We ran BEEF-vdW on a neutral Hf vacancy (6-fold site) in Hf3C2Si [P63/mmc] (36-atom cell, from the pure elements) (remark: doubtful: it includes the strain energy of another functional's geometry) and found that its ΔEf is 7.34 eV.